CaC6 (space group P63/mmc) | r2SCAN | mass per unit volume 2.58 g cm⁻³ | energy above the lowest-energy combination of other phases 36 meV atom⁻¹ | cohesive energy Ec 6.89 eV atom⁻¹ | total DOS at the Fermi energy 0.21 per eV per atom
LiWO2 (space group P-1) | r2SCAN | mass per unit volume 9.96 g cm⁻³ | energy above the lowest-energy combination of other phases 164 meV atom⁻¹ | cohesive energy Ec 5.76 eV atom⁻¹
Cs7K7As2Te4 (space group P3m1) | PBE | mass per unit volume 3.04 g cm⁻³ | energy above the lowest-energy combination of other phases 34 meV atom⁻¹ | cohesive energy Ec 2.06 eV atom⁻¹
PtPoO4 (space group Pnna) | r2SCAN+rVV10 | mass per unit volume 10.51 g cm⁻³ | energy above the lowest-energy combination of other phases 45 meV atom⁻¹ | cohesive energy Ec 4.20 eV atom⁻¹
NaVCl2F4 (space group C2/m) | r2SCAN | mass per unit volume 2.21 g cm⁻³ | energy above the lowest-energy combination of other phases 29 meV atom⁻¹ | cohesive energy Ec 3.95 eV atom⁻¹
CuPt3O6 (space group Cmmm) | PBE | mass per unit volume 10.32 g cm⁻³ | energy above the lowest-energy combination of other phases 26 meV atom⁻¹ | cohesive energy Ec 4.35 eV atom⁻¹ | total DOS at the Fermi energy 0.41 per eV per atom
Ta2Mo3B4 (space group P-6m2) | PBE | mass per unit volume 11.20 g cm⁻³ | energy above the lowest-energy combination of other phases 65 meV atom⁻¹ | cohesive energy Ec 7.25 eV atom⁻¹ | total DOS at the Fermi energy 0.41 per eV per atom
KBa2Nb3O10 (space group Amm2) | r2SCAN | mass per unit volume 5.36 g cm⁻³ | cohesive energy Ec 6.31 eV atom⁻¹